DFT results

Ti2V3Mn in R-3m / MACE-MPA-0 (machine-learned potential) / volume per atom: 14.4 Å³/atom
Ir2MnHf in Fm-3m, no. 225 / AM05 / density of electronic states g(E) within roughly 0.2 eV on either side of the Fermi level: 0.250 states/eV per atom / average Fermi velocity: 4.195 10⁵ m/s / spin polarization near E_F: -36.21 % / maximum local spin moment: 3.741 Bohr magnetons
PdFeTeO6 in P42nm, no. 102 / r2SCAN+U / opposite-spin valence band edge below the VBM: 1.02 eV / energy separation between the spin-up and spin-down conduction band minima: 0.18 eV
CoMgF6 in R-3, no. 148, at a temperature of 600 K / r2SCAN+U / lattice thermal conductivity κ_L of an individual 100 nm crystallite along the a axis: 3.2 W m-1 K-1 / b-axis lattice thermal conductivity of a single 100 nm grain: 3.2 W m-1 K-1 / grain-interior phonon thermal conductivity parallel to c at 100 nm grain size: 4.2 W m-1 K-1